Computed values

With r2SCAN, we obtain for NiPd3Zn in C2/c an electric field gradient (EFG) V_zz at nickel nuclei of 2.11 ×10²¹ V/m², an EFG asymmetry parameter η at the Ni site of 0.60, a magnitude of the Ni quadrupole coupling constant of 8.26 MHz, a highest ν_NQR(Ni) of 4.37 MHz, an electric field gradient (EFG) V_zz at zinc nuclei of -1.73 ×10²¹ V/m² and an EFG asymmetry parameter η at the Zn site of 0.31.
With r²SCAN+U+rVV10, we obtain for SrMnInCl5 in C2/c an electric field gradient (EFG) V_zz at strontium nuclei of -4.59 ×10²¹ V/m², an EFG asymmetry parameter η at the Sr site of 0.28, a magnitude of the Sr quadrupole coupling constant of 33.8 MHz, a highest ν_NQR(Sr) of 5.60 MHz, an electric field gradient (EFG) V_zz at manganese nuclei of -1.79 ×10²¹ V/m² and an EFG asymmetry parameter η at the Mn site of 0.73.
Calculations on C17H10BrNO3 in P-1 with r²SCAN+rVV10 yield an electric field gradient (EFG) V_zz at nitrogen nuclei of -10.0 ×10²¹ V/m², an EFG asymmetry parameter η at the N site of 0.34, a magnitude of the N quadrupole coupling constant of 4.95 MHz, a highest ν_NQR(N) of 4.13 MHz, an electric field gradient (EFG) V_zz at bromine nuclei of 74.5 ×10²¹ V/m² and an EFG asymmetry parameter η at the Br site of 0.13.
Calculations on CaCuGe2O6 in P2_1/c with r²SCAN+U yield an electric field gradient (EFG) V_zz at calcium nuclei of -3.53 ×10²¹ V/m², an EFG asymmetry parameter η at the Ca site of 0.36, a magnitude of the Ca quadrupole coupling constant of 3.48 MHz, a highest ν_NQR(Ca) of 0.735 MHz, an electric field gradient (EFG) V_zz at copper nuclei of -17.1 ×10²¹ V/m² and an EFG asymmetry parameter η at the Cu site of 0.53.
With r2SCAN, we obtain for NaFeNbS3 in P2_1/m an electric field gradient (EFG) V_zz at niobium nuclei of -1.99 ×10²¹ V/m², an EFG asymmetry parameter η at the Nb site of 0.19, a magnitude of the Nb quadrupole coupling constant of 15.4 MHz and a highest ν_NQR(Nb) of 2.56 MHz.
Calculations on Ba5Si2Sb in I4/mcm with r2SCAN yield an electric field gradient (EFG) V_zz at silicon nuclei of 3.43 ×10²¹ V/m², an EFG asymmetry parameter η at the Si site of 0.11, an electric field gradient (EFG) V_zz at antimony nuclei of 7.50 ×10²¹ V/m², an EFG asymmetry parameter η at the Sb site of 0.00, a magnitude of the Sb quadrupole coupling constant of 98.5 MHz and a highest ν_NQR(Sb) of 29.6 MHz.
Calculations on Li8GeO6 in P6_3cm with r2SCAN yield an electric field gradient (EFG) V_zz at germanium nuclei of 4.17 ×10²¹ V/m², an EFG asymmetry parameter η at the Ge site of 0.00, a magnitude of the Ge quadrupole coupling constant of 19.8 MHz and a highest ν_NQR(Ge) of 3.29 MHz.
With r2SCAN, we obtain for Mg3Pd4Al2 in P-3m1 an electric field gradient (EFG) V_zz at aluminum nuclei of 0.74 ×10²¹ V/m², an EFG asymmetry parameter η at the Al site of 0.00, a magnitude of the Al quadrupole coupling constant of 2.64 MHz and a highest ν_NQR(Al) of 0.791 MHz.
Calculations on Y5Sn3Ge in P63/mcm with r2SCAN yield an electric field gradient (EFG) V_zz at tin nuclei of 8.47 ×10²¹ V/m², an EFG asymmetry parameter η at the Sn site of 0.43, an electric field gradient (EFG) V_zz at germanium nuclei of 13.8 ×10²¹ V/m², an EFG asymmetry parameter η at the Ge site of 0.00, a magnitude of the Ge quadrupole coupling constant of 65.4 MHz and a highest ν_NQR(Ge) of 10.9 MHz.
With r2SCAN, we obtain for Sr2Pd4CuSb3 in P-4m2 an electric field gradient (EFG) V_zz at strontium nuclei of 0.28 ×10²¹ V/m², an EFG asymmetry parameter η at the Sr site of 0.46, a magnitude of the Sr quadrupole coupling constant of 2.03 MHz, a highest ν_NQR(Sr) of 0.332 MHz, an electric field gradient (EFG) V_zz at copper nuclei of 2.89 ×10²¹ V/m² and an EFG asymmetry parameter η at the Cu site of 0.00.
With r²SCAN+rVV10, we obtain for Ta4WSe10 in Cm an electric field gradient (EFG) V_zz at tungsten nuclei of 15.2 ×10²¹ V/m² and an EFG asymmetry parameter η at the W site of 0.86.
Calculations on Ca2NiRuGe2 in P-4m2 with r2SCAN yield an electric field gradient (EFG) V_zz at germanium nuclei of 3.12 ×10²¹ V/m², an EFG asymmetry parameter η at the Ge site of 0.73, a magnitude of the Ge quadrupole coupling constant of 14.8 MHz and a highest ν_NQR(Ge) of 2.36 MHz.
With r²SCAN+rVV10, we obtain for C13H16FNO in P2_1 an electric field gradient (EFG) V_zz at oxygen nuclei of -14.4 ×10²¹ V/m², an EFG asymmetry parameter η at the O site of 0.40, a magnitude of the O quadrupole coupling constant of 8.93 MHz, a highest ν_NQR(O) of 2.60 MHz, an electric field gradient (EFG) V_zz at nitrogen nuclei of -7.04 ×10²¹ V/m² and an EFG asymmetry parameter η at the N site of 0.25.
With r²SCAN+U, we obtain for Mg3Mn2O8 in Cmce an electric field gradient (EFG) V_zz at manganese nuclei of -0.55 ×10²¹ V/m², an EFG asymmetry parameter η at the Mn site of 0.62, a magnitude of the Mn quadrupole coupling constant of 4.40 MHz and a highest ν_NQR(Mn) of 1.24 MHz.
With r2SCAN, we obtain for LuCuOS in P4/nmm an electric field gradient (EFG) V_zz at sulfur nuclei of -0.066 ×10²¹ V/m², an EFG asymmetry parameter η at the S site of 0.00, a magnitude of the S quadrupole coupling constant of 0.111 MHz and a highest ν_NQR(S) of 0.055 MHz.
Calculations on NdCr4Al8 in I4/mmm with r2SCAN yield an electric field gradient (EFG) V_zz at chromium nuclei of -3.04 ×10²¹ V/m², an EFG asymmetry parameter η at the Cr site of 0.45, a magnitude of the Cr quadrupole coupling constant of 11.0 MHz and a highest ν_NQR(Cr) of 5.70 MHz.
With r²SCAN+U, we obtain for quadruple perovskite BiCu3Cr4O12 in Im-3 an electric field gradient (EFG) V_zz at bismuth nuclei of 0.00 ×10²¹ V/m², an electric field gradient (EFG) V_zz at copper nuclei of -8.77 ×10²¹ V/m², an EFG asymmetry parameter η at the Cu site of 0.22, a magnitude of the Cu quadrupole coupling constant of 46.7 MHz, a highest ν_NQR(Cu) of 23.5 MHz and an electric field gradient (EFG) V_zz at chromium nuclei of 4.59 ×10²¹ V/m².
With r2SCAN, we obtain for Ra2YAg5S6 in C2/m an electric field gradient (EFG) V_zz at radium nuclei of -6.04 ×10²¹ V/m², an EFG asymmetry parameter η at the Ra site of 0.68, an electric field gradient (EFG) V_zz at yttrium nuclei of 2.96 ×10²¹ V/m² and an EFG asymmetry parameter η at the Y site of 0.45.
With r2SCAN, we obtain for ScPdSn in P-62m an electric field gradient (EFG) V_zz at scandium nuclei of -1.13 ×10²¹ V/m², an EFG asymmetry parameter η at the Sc site of 0.25, a magnitude of the Sc quadrupole coupling constant of 6.01 MHz, a highest ν_NQR(Sc) of 1.28 MHz, an electric field gradient (EFG) V_zz at tin nuclei of -10.3 ×10²¹ V/m² and an EFG asymmetry parameter η at the Sn site of 0.89.
Calculations on FeSn4 in P4/mmm with r2SCAN yield an electric field gradient (EFG) V_zz at iron nuclei of 0.47 ×10²¹ V/m², an EFG asymmetry parameter η at the Fe site of 0.00, an electric field gradient (EFG) V_zz at tin nuclei of -6.42 ×10²¹ V/m² and an EFG asymmetry parameter η at the Sn site of 0.45.
Calculations on Pd3P2Se6S2 in P-3m1 with r²SCAN+rVV10 yield an electric field gradient (EFG) V_zz at phosphorus nuclei of -4.80 ×10²¹ V/m², an EFG asymmetry parameter η at the P site of 0.00, an electric field gradient (EFG) V_zz at selenium nuclei of 25.0 ×10²¹ V/m², an EFG asymmetry parameter η at the Se site of 0.20, an electric field gradient (EFG) V_zz at sulfur nuclei of 14.8 ×10²¹ V/m² and an EFG asymmetry parameter η at the S site of 0.00.
With r2SCAN, we obtain for Ba8MgZn2 in C2/m an electric field gradient (EFG) V_zz at magnesium nuclei of 0.59 ×10²¹ V/m², an EFG asymmetry parameter η at the Mg site of 0.77, a magnitude of the Mg quadrupole coupling constant of 2.86 MHz, a highest ν_NQR(Mg) of 0.786 MHz, an electric field gradient (EFG) V_zz at zinc nuclei of -5.02 ×10²¹ V/m² and an EFG asymmetry parameter η at the Zn site of 0.33.
With r2SCAN, we obtain for Zr4NiRu in I422 an electric field gradient (EFG) V_zz at zirconium nuclei of 8.41 ×10²¹ V/m², an EFG asymmetry parameter η at the Zr site of 0.91, a magnitude of the Zr quadrupole coupling constant of 35.8 MHz, a highest ν_NQR(Zr) of 9.60 MHz, an electric field gradient (EFG) V_zz at nickel nuclei of -1.29 ×10²¹ V/m² and an EFG asymmetry parameter η at the Ni site of 0.00.
Calculations on SrAg2F8 in I-4 with r2SCAN yield an electric field gradient (EFG) V_zz at silver nuclei of -19.6 ×10²¹ V/m² and an EFG asymmetry parameter η at the Ag site of 0.08.
With r2SCAN, we obtain for CaLa2Mg in P4/mmm an electric field gradient (EFG) V_zz at calcium nuclei of 0.41 ×10²¹ V/m², a magnitude of the Ca quadrupole coupling constant of 0.409 MHz and a highest ν_NQR(Ca) of 0.088 MHz.
Calculations on Nb2Pd3Pt4 in C2/m with r2SCAN yield an electric field gradient (EFG) V_zz at niobium nuclei of 3.16 ×10²¹ V/m², an EFG asymmetry parameter η at the Nb site of 0.90, a magnitude of the Nb quadrupole coupling constant of 24.5 MHz and a highest ν_NQR(Nb) of 3.79 MHz.
Calculations on RhPt2Cu5 in I4/mmm with r2SCAN yield an electric field gradient (EFG) V_zz at rhodium nuclei of 1.48 ×10²¹ V/m² and an EFG asymmetry parameter η at the Rh site of 0.00.
With r2SCAN, we obtain for BaMgGaSn2 in I-4m2 an electric field gradient (EFG) V_zz at barium nuclei of 4.31 ×10²¹ V/m², an EFG asymmetry parameter η at the Ba site of 0.00, a magnitude of the Ba quadrupole coupling constant of 24.6 MHz, a highest ν_NQR(Ba) of 12.3 MHz, an electric field gradient (EFG) V_zz at magnesium nuclei of -0.66 ×10²¹ V/m² and an EFG asymmetry parameter η at the Mg site of 0.00.
Calculations on Sc2Ni17C3 in R-3m with r2SCAN yield an electric field gradient (EFG) V_zz at scandium nuclei of 2.74 ×10²¹ V/m², an EFG asymmetry parameter η at the Sc site of 0.00, a magnitude of the Sc quadrupole coupling constant of 14.6 MHz, a highest ν_NQR(Sc) of 3.12 MHz, an electric field gradient (EFG) V_zz at carbon nuclei of 2.05 ×10²¹ V/m² and an EFG asymmetry parameter η at the C site of 0.10.
With r2SCAN, we obtain for Mg2ZrPd2 in Cmmm an electric field gradient (EFG) V_zz at magnesium nuclei of -0.47 ×10²¹ V/m², an EFG asymmetry parameter η at the Mg site of 0.52, a magnitude of the Mg quadrupole coupling constant of 2.28 MHz, a highest ν_NQR(Mg) of 0.652 MHz, an electric field gradient (EFG) V_zz at zirconium nuclei of 3.70 ×10²¹ V/m² and an EFG asymmetry parameter η at the Zr site of 0.05.
Calculations on Ba4ZrOs3O12 in R-3m with r2SCAN yield an electric field gradient (EFG) V_zz at zirconium nuclei of 1.63 ×10²¹ V/m², an EFG asymmetry parameter η at the Zr site of 0.00, a magnitude of the Zr quadrupole coupling constant of 6.92 MHz and a highest ν_NQR(Zr) of 2.08 MHz.
With r²SCAN+rVV10, we obtain for Tl2InI5 in Cm an electric field gradient (EFG) V_zz at indium nuclei of 3.73 ×10²¹ V/m², an EFG asymmetry parameter η at the In site of 0.13, a magnitude of the In quadrupole coupling constant of 69.6 MHz and a highest ν_NQR(In) of 11.6 MHz.